Within DFT-r2SCAN, ordered Cs<sub>0.5</sub>Rb<sub>0.5</sub>CdSb<sub>0.5</sub>P<sub>0.5</sub> in P-3m1 is found to have a volume of the unit cell (12 atoms) of 427.5 Å³.
FeSr<sub>3</sub>N<sub>3</sub> in P6<sub>3</sub>/m was studied in DFT-PBEsol, where its unit cell volume equals 257.7 Å³ and its number of atoms in the cell equals 14.
Within DFT-r2SCAN, SnMnIr<sub>2</sub> in I4/mmm is found to have a cell volume (8 atoms) of 123.5 Å³ and a volume per atom of 15.44 Å³.
Within SOGGA, Pb7SnS8 in Fm-3m is found to have a volume of the unit cell (Z = 4) of 1605 Å³.
Within r²SCAN+rVV10, InSr<sub>2</sub>Sb<sub>2</sub>F in P4<sub>2</sub>/mcm is found to have a volume of the conventional unit cell of 355.0 Å³ and a number of atoms in the cell of 12.
PdCs<sub>2</sub>S<sub>2</sub> in Immm was studied in optB86b-vdW, where its unit cell volume equals 284.1 Å³ and its number of atoms in the cell equals 10.
Within DFT-r2SCAN, Co<sub>2</sub>CaSrO<sub>5</sub> in Pmc2<sub>1</sub> is found to have a unit cell volume (Z = 4) of 448.6 Å³.
Within DFT-PBEsol, Cs4Sn3PbBr12 in I4/m is found to have a cell volume V of 1527 Å³, a number of atoms in the cell of 40 and a volume per atom of 38.17 Å³.
Within DFT-r2SCAN, Fe5AlSi4 in P21 is found to have a volume of the unit cell (Z = 4) of 450.4 Å³.
FrPdH in Cmcm was studied in PET-MAD-S 1.6 (machine-learned potential), where its unit cell volume equals 335.7 Å³, its number of formula units Z equals 4 and its volume per atom equals 27.97 Å³.
Within DFT-PBEsol, USbTe in P4/nmm is found to have a unit cell volume of 159.2 Å³ and a number of formula units Z of 2.
Within DFT-HSE06, Al<sub>5</sub>Pt in I4/mcm is found to have a volume of the unit cell of 403.4 Å³ and a number of formula units Z of 4.
Within r²SCAN+rVV10, Bi<sub>4</sub>Tl<sub>15</sub>K in P4/mmm is found to have a unit cell volume of 608.2 Å³ and a number of atoms in the cell of 20.
ScS<sub>2</sub> in P2<sub>1</sub>/c was studied in DFT-PBEsol, where its volume of the unit cell equals 201.4 Å³ and its number of formula units Z equals 4.
Within DFT-r2SCAN, PdAg<sub>2</sub>F<sub>5</sub> in C2/c is found to have a volume of the conventional unit cell of 457.9 Å³ and a number of atoms in the cell of 32.
Within DFT-PBEsol, Hf4AlCN4 in I4mm is found to have a unit cell volume (Z = 2) of 221.8 Å³ and a volume per atom of 11.09 Å³.
PbLi<sub>2</sub>Se<sub>3</sub> in Cmc2<sub>1</sub> was studied in r²SCAN+rVV10, where its unit cell volume equals 629.0 Å³ and its number of formula units Z equals 4.
BaCu7Ga6 in Ibam was studied in DFT-r2SCAN, where its unit cell volume equals 847.3 Å³ and its number of atoms in the cell equals 56.
ordered Ga<sub>0.5</sub>In<sub>0.5</sub>P in P-4m2 was studied in DFT-PBEsol, where its volume of the conventional unit cell (8 atoms) equals 181.2 Å³.
Within r²SCAN+rVV10, GeI2Cl in C2/m is found to have a conventional cell volume (16 atoms) of 616.5 Å³ and a volume per atom of 38.53 Å³.
SrMgHg2In2 in P-3m1 was studied in DFT-HSE06, where its cell volume V equals 160.5 Å³ and its number of atoms in the cell equals 6.
SnMn<sub>2</sub>S<sub>4</sub> in Cmmm was studied in DFT-HSE06, where its unit cell volume equals 286.3 Å³, its number of atoms in the cell equals 14 and its volume per atom equals 20.45 Å³.
Within DFT-r2SCAN, Sb<sub>5</sub>Se in Cm is found to have a unit cell volume of 354.5 Å³ and a number of atoms in the cell of 12.
SrPdAu4 in Amm2 was studied in DFT-HSE06, where its unit cell volume equals 250.5 Å³ and its number of formula units Z equals 2.
Within r²SCAN+D3(BJ)-ATM, BeS in P42/mnm is found to have a conventional cell volume (Z = 4) of 119.3 Å³ and a volume per atom of 14.92 Å³.
tetragonal SrTiO3 in I4/mcm was studied in rigid-ion Morse (force field) (remark: doubtful), where its unit cell volume (Z = 4) equals 241.4 Å³.
Within MS2, GaAlCdTe<sub>4</sub> in I-4 is found to have a unit cell volume (Z = 2) of 451.1 Å³.
Au<sub>6</sub>CaGe<sub>2</sub> in P6/mmm was studied in DFT-r2SCAN, where its unit cell volume equals 196.6 Å³, its number of atoms in the cell equals 9 and its volume per atom equals 21.84 Å³.
MnP-type PdGe in Pnma was studied in optB88-vdW, where its unit cell volume (8 atoms) equals 137.0 Å³ and its volume per atom equals 17.13 Å³.
Within DFT-r2SCAN, Hf<sub>2</sub>ZrBaO<sub>7</sub> in C2 is found to have a cell volume of 292.2 Å³ and a number of atoms in the cell of 22.
La4Ir3Zn in Pmm2 was studied in SG4, where its volume of the conventional unit cell (8 atoms) equals 189.5 Å³ and its volume per atom equals 23.69 Å³.
Within DFT-r2SCAN, Ru<sub>2</sub>Nb in Fd-3m is found to have a cell volume of 369.5 Å³ and a number of formula units Z of 8.